DFT results

Formula; Symmetry; Theory; Energy of formation [eV/atom]
Zr2S; P-3m1; r2SCAN; -1.2